DFT results

When AlAs(110) with a Ge(110) overlayer is calculated with r2SCAN+rVV10, the work of separation is 2.11 J/m², the shortest distance across is 2.47 Å and the interface dipole is 0.29 eV.
We ran r²SCAN on Ca₅Si₄ (space group #12) and found that its plasma frequency is 1.70 eV, its rms Fermi velocity is 2.86 ×10⁵ m/s, its resistivity times mean free path is 53.6 ×10⁻¹⁶ Ω m², its lowest plasma frequency is 1.07 eV, its highest plasma frequency is 2.20 eV and its resistivity times mean free path along best axis is 34.7 ×10⁻¹⁶ Ω m².
When Al₆Y₂La (space group #191) is calculated with r²SCAN, the elastic constant (C11) is 173 GPa, the elastic constant (C12) is 35.0 GPa, the elastic constant (C13) is 48.8 GPa, the elastic constant (C33) is 74.2 GPa and the elastic constant (C44) is 74.6 GPa.
When Ni₂LaBa (space group #38) is calculated with r²SCAN, the shear modulus is 12.5 GPa, the Young's modulus is 31.6 GPa, the Poisson ratio is 0.27, the density is 5.95 g/cm³, the hydrostatic bulk modulus is 21.5 GPa and the universal anisotropy index is 0.61.
We ran HSE06+BSE on YNaSSe (space group #160) (+4.5% shear strain between [0001] and [1-100]) and found that its binding energy of the lowest direct exciton is 0.534 eV, its energy of the lowest bright exciton is 3.218 eV, its onset of strong absorption (10 per μm) is 3.094 eV, its reflectance at 589 nm is 20.37 % and its refractive index at 589 nm is 2.645.
We ran HSE on a Si vacancy paired with a P substitutional on Si in β-silicon nitride (remark: the host may rearrange around P_Si–v_Si(+1); the host may rearrange around P_Si–v_Si(0); P_Si–v_Si can rearrange into a lower defect) and found that its transition level above valence band (+1/0) is 0.23 eV and its transition level below conduction band (+1/0) is 5.54 eV.
When PdPtCo₆ (space group #123) (+3.6% uniaxial strain along [110]) is calculated with EAM (force field), the uniaxial stress, positive in tension is 4.620 GPa.
We ran PET-OMat-S (machine-learned potential) on Ni₅Pd₄Fe₂Mn (space group #123) and found that its bulk modulus is 74 GPa.
When ZrCu₂Tl₂Te₄ (space group #21) is calculated with AMSET without the carriers' screening of phonons (r2SCAN's bands fitted to HSE06's, with spin-orbit coupling), the share of polar phonons in the pure crystal's scattering of electrons at 900 K is 97 %, the ratio of the best axis's peak power factor with electrons at 900 K by AMSET to the worst axis's at that doping is 1.8, the peak power factor with electrons at 900 K by AMSET along the best axis is 9.0 μW/(cm K²), the conductivity with 10¹⁹ electrons per cm³ at 900 K by AMSET is 11 S/cm and the mobility with 10¹⁹ electrons per cm³ at 900 K by AMSET is 7 cm²/(V s).
We ran HSE on WCuGdKO₆ (space group #4) and found that its energy of formation is -2.24 eV/atom.
We ran r²SCAN on GaRu₄Ti₅ (space group #123) and found that its plasma frequency is 2.84 eV, its rms Fermi velocity is 3.30 ×10⁵ m/s, its resistivity times mean free path is 21.9 ×10⁻¹⁶ Ω m², its lowest plasma frequency is 1.96 eV, its highest plasma frequency is 3.19 eV and its resistivity times mean free path along best axis is 17.6 ×10⁻¹⁶ Ω m².
We ran r2SCAN + spin-orbit coupling on mobile holes (h⁺) in CuNa₂P (space group #63) (remark: The undoped crystal's own electrons and holes change the coefficient by 10 μV/K or more up to 10¹⁹ per cm³ at 900 K, and the second set's often at heavier doping and lower temperature too. Those values hang on the gap, and on giving electrons and holes the same relaxation time. r2SCAN usually makes a gap too narrow. HSE06 gives these bands a gap of 1.31 eV) and found that its highest power factor over relaxation time (300 K) is 20 ×10¹⁰ W/(m K² s), its highest power factor over relaxation time (600 K) is 41 ×10¹⁰ W/(m K² s) and its highest power factor over relaxation time (900 K) is 57 ×10¹⁰ W/(m K² s).
We ran r2SCAN+rVV10 on V₃Si(100) with a TaAs₂(20-1) overlayer and found that its work of separation is 3.11 J/m², its shortest distance across is 2.31 Å and its contact potential is 1.72 eV.
When Cs2PuBr4F2 (space group C2/m) is calculated with r2SCAN+rVV10, the mean electron mass is 27.00 m_e.
When rippite (NbKSi₂O₇) is calculated with r2SCAN shifted to the HSE06 gap, the onset of direct absorption at 1 per μm is 5.55 eV, the computed onset above band gap is 0.28 eV, the onset of direct absorption at 10 per μm is 5.70 eV, the direct absorption at 589 nm is 0.00 per μm and the efficiency of an ideal solar cell 0.5 μm thick by direct absorption is 0.0 %.
When Ag5SbS4 (space group Cmc21) is calculated with r²SCAN, the energy above hull is 8 meV/atom, the cohesive energy is 3.05 eV/atom, the density is 6.17 g/cm³ and the formation energy with spin-orbit coupling is -0.178 eV/atom. Experiment gives Ag5SbS4 (Cmc21) a density of 6.3 g/cm³ (stephanite, single crystal, X-ray density, X-ray diffraction).
We ran HSE on Hg₃NaRb₄F₁₂ (space group #229) and found that its sizes of the largest moments within atomic spheres (Hg) is 0.12 μB.
When Cs2Li3VO4 (space group Ibam) is calculated with r2SCAN+U, the largest atomic moment is 1.40 μB, the magnetisation is 0.00 T and the lead of parallel spins over the best other order is -2 meV per magnetic atom.
When glassy W₅₆N₃₉Si₅ is calculated with r²SCAN (remark: a learned potential made the glass), the density is 13.9 g/cm³.
We ran GGA-PBEsol on AlHg₂ (space group #11) (on the lattice of Ag2Al) (remark: without LO-TO splitting) and found that its top optical phonon is 358 cm-1.
When trigonal selenium is calculated with rev-vdW-DF2 (remark: without LO-TO splitting), the top optical phonon is 203 cm-1. Measurements on Se (P3121) find a highest zone-centre phonon of 29.5 meV (trigonal, A1 mode, Raman).
We ran r²SCAN on NiFe₂MnN (space group #123) and found that its mean Bader charge (Mn) is 0.82 e, its mean Bader charge (Fe) is 0.62 e, its mean Bader charge (Ni) is -0.47 e and its mean Bader charge (N) is -1.60 e.
We ran HSE03 on InAgSc₂ (space group #123) (at 1 GPa) and found that its lowest optical phonon at the zone centre (negative if imaginary) is 93.75 cm⁻¹.
When a (100)-oriented CuSr₂O₂ClI surface (space group #107) (4.0 Å film) is calculated with r²SCAN, the work function is 5.25 eV.